- rhombohedral K₂TeI₆ (No. 148): rVV10 (remark: without LO-TO splitting) maximum zone-center phonon frequency (no LO-TO splitting) 146 cm⁻¹
- trigonal KFeInH₆ (No. 149): r²SCAN CBM effective mass 1.20 m_0
- cubic ZnSc₂S₄ (No. 227), self-trapped hole polaron: r²SCAN (remark: no self-trapped carrier was found) trapping energy 0.00 eV
- trigonal Ga₆As₅N (No. 157): HSE06 E_f -0.38 eV atom⁻¹
- monoclinic Gd₄PtSi₃ (No. 6): r²SCAN magnetic moment on the platinum atom -0.06 Bohr magnetons
- orthorhombic Tl₃PaS₄ (No. 65): r2SCAN+rVV10 effective electron mass in the a direction 1.3 m_0, conduction-band effective mass along c 3.5 m_0, effective mass of electrons along the crystallographic b axis 4.4 m_0
- tetragonal Mg₃₀ZnVO₃₂ (No. 123): HSE06 maximum absolute local magnetic moment on V (atomic-sphere integration) 2.22 Bohr magnetons
- trigonal LaInSi₂ (No. 164): HSE06 atomic volume 23.6 Å3/atom